Calculated properties

## C38H38O4 (P-1)
HSE results
theoretical direct gap E<sub>g</sub>^dir: 4.02 eV
theoretical E<sub>g</sub> (with SOC): 3.85 eV

## NaGaSn<sub>2</sub>F<sub>8</sub> (P-1, triclinic)
HSE results
theoretical direct gap E<sub>g</sub>^dir: 4.30 eV
theoretical E<sub>g</sub> (with SOC): 4.21 eV
theoretical lowest direct energy gap with spin–orbit effects: 4.29 eV

## wurtzite lanthanum nitride (P6<sub>3</sub>mc, hexagonal)
HSE results
theoretical direct gap E<sub>g</sub>^dir: 2.43 eV

## Rb2Li3GaS4 (Ibam)
HSE results
theoretical direct gap E<sub>g</sub>^dir: 4.40 eV
theoretical E<sub>g</sub> (with SOC): 4.25 eV

## LiCu<sub>2</sub>F<sub>6</sub> (P4<sub>2</sub>/mnm, tetragonal)
HSE results
theoretical direct gap E<sub>g</sub>^dir: 1.47 eV

## Bi<sub>3</sub>AsO<sub>7</sub> (C222<sub>1</sub>, orthorhombic)
HSE results
theoretical direct gap E<sub>g</sub>^dir: 3.23 eV
theoretical E<sub>g</sub> (with SOC): 2.60 eV
theoretical lowest direct energy gap with spin–orbit effects: 2.77 eV

## InAs (indium arsenide) (P4<sub>2</sub>/mnm, tetragonal)
HSE results
theoretical direct gap E<sub>g</sub>^dir: 0.55 eV
theoretical E<sub>g</sub> (with SOC): 0.43 eV
theoretical lowest direct energy gap with spin–orbit effects: 0.43 eV
experiment: InAs (F-43m): band gap = 0.35 eV (bulk); InAs (cubic, F-43m): band gap = 0.36 eV (300 K)

## AuPuI<sub>6</sub> (P-1, triclinic)
HSE results
theoretical direct gap E<sub>g</sub>^dir: 1.15 eV